DFT results

Compound	Space group	Theory	Result
Dy6FeSb2	P-62m	r2SCAN+rVV10	ε″ (interband, 3 eV) 12; ε″ (interband, 5 eV) 8.5
Zr6ON2	Pnnm	r²SCAN	ε″ (interband, 3 eV) 12; ε″ (interband, 5 eV) 7.7
Ba2Pt3Zn6	P-62m	r²SCAN	ε″ (interband, 0.5 eV) 63; ε″ (interband, 0.75 eV) 42; ε″ (interband, 1 eV) 27; ε″ (interband, 1.25 eV) 28; ε″ (interband, 1.5 eV) 28; ε″ (interband, 2 eV) 15
Nb3V8Ru	R3m	r²SCAN	ε″ (interband, 0.5 eV) 56; ε″ (interband, 0.75 eV) 62; ε″ (interband, 1 eV) 55; ε″ (interband, 1.25 eV) 48; ε″ (interband, 1.5 eV) 45; ε″ (interband, 2 eV) 36
Mg7Sn5	C2/m	r²SCAN	ε″ (interband, 3 eV) 20; ε″ (interband, 5 eV) 3.7
Sc3Ir2In	P4/mmm	r²SCAN	ε″ (interband, 0.5 eV) 30; ε″ (interband, 0.75 eV) 26; ε″ (interband, 1 eV) 34; ε″ (interband, 1.25 eV) 48; ε″ (interband, 1.5 eV) 28; ε″ (interband, 2 eV) 16
Ca2ZnAl2	C2/m	r²SCAN	ε″ (interband, 3 eV) 9.5; ε″ (interband, 5 eV) 4.5
EuPd2Al3	P6/mmm	r²SCAN	ε″ (interband, 3 eV) 7.7; ε″ (interband, 5 eV) 6.2
vacancy-ordered double perovskite Cs2PdI6	-	r2SCAN+rVV10	ε″ (interband, 3 eV) 4.7; ε″ (interband, 5 eV) 0.03
NiI2F2	Cmmm	r2SCAN+U+rVV10	ε″ (interband, 0.5 eV) 7.4; ε″ (interband, 0.75 eV) 5.6; ε″ (interband, 1 eV) 6.7; ε″ (interband, 1.25 eV) 5.5; ε″ (interband, 1.5 eV) 3.9; ε″ (interband, 2 eV) 1.9
Nb14MoIr	P4/mmm	r²SCAN	ε″ (interband, 0.5 eV) 86; ε″ (interband, 0.75 eV) 43; ε″ (interband, 1 eV) 28; ε″ (interband, 1.25 eV) 29; ε″ (interband, 1.5 eV) 28; ε″ (interband, 2 eV) 27
Hf3Ir2Au3	P-62m	r²SCAN	ε″ (interband, 3 eV) 14; ε″ (interband, 5 eV) 10
Ca2Mg3Pt2Sn	Cm	r²SCAN	ε″ (interband, 3 eV) 9.5; ε″ (interband, 5 eV) 3.6
Nb7W	I4/mmm	r²SCAN	ε″ (interband, 0.5 eV) 45; ε″ (interband, 0.75 eV) 13; ε″ (interband, 1 eV) 9.0; ε″ (interband, 1.25 eV) 11; ε″ (interband, 1.5 eV) 15; ε″ (interband, 2 eV) 20
potassium metal (K)	Cmcm	r²SCAN	ε″ (interband, 3 eV) 0.05; ε″ (interband, 5 eV) 0.04
Nb2Au	P4/nmm	r²SCAN	ε″ (interband, 0.5 eV) 48; ε″ (interband, 0.75 eV) 42; ε″ (interband, 1 eV) 34; ε″ (interband, 1.25 eV) 29; ε″ (interband, 1.5 eV) 27; ε″ (interband, 2 eV) 29